DFT results

- BeAg2GeO4 in I-4: r2SCAN shifted to the HSE06 gap calculated energy difference ΔE (absorption onset minus band gap) 0.40 eV, photon energy at which the direct absorption coefficient reaches 10 μm⁻¹ 4.64 eV, direct contribution to the absorption coefficient at 589 nm 0.00 per μm, photovoltaic efficiency limit of a 0.5 μm film from direct optical transitions 8.5 %
- K2SiC23N(PF6)F6 in P1, (010) surface, another cut: r2SCAN+rVV10 surface energy 0.27 J/m²
- AgCdMnCl6 in P-31c: r2SCAN+U ρ × λ (worst axis) 113 ×10⁻¹⁶ Ω m², spin polarisation of the current 100 %
- LiAlPO5H in P-1, p-type carriers: HSE06 + spin-orbit coupling S (600 K, doping 1e+18 cm⁻³) 794 μV K⁻¹, S (600 K, doping 1e+19 cm⁻³) 596 μV K⁻¹, S (600 K, doping 1e+20 cm⁻³) 398 μV K⁻¹, S (600 K, doping 1e+21 cm⁻³) 200 μV K⁻¹
- RePa2C2 in I4/mmm: r2SCAN, intrinsic part, bands filled at 300 K (remark: without its moments) SHC for spin along the spin-current direction (r2SCAN) 36 ħ/e S/cm, spin Hall conductivity (r2SCAN) 365 ħ/e S/cm
- ZnSr2Te2F2 in P-4m2, ε_biax = +3.6% in the (100) plane: PBEsol frequency of the lowest Γ-point optical mode (negative values denote imaginary frequencies) 56.63 1/cm
- Ru2VTa in P4/mmm: PBEsol elastic stiffness coefficient c13 240.2 GPa, elastic stiffness coefficient c33 315.9 GPa, elastic stiffness coefficient c44 84.96 GPa, ν_VRH 0.374, aggregate compressional wave velocity VP 5.435 km s⁻¹, shear sound speed (polycrystalline) 2.441 km s⁻¹
- Al5SeS4 in Immm, on the lattice of Sc5SeS4: HSE06 electronic DOS in a window of about ±0.2 eV centered on the Fermi energy 0.367 states/eV per atom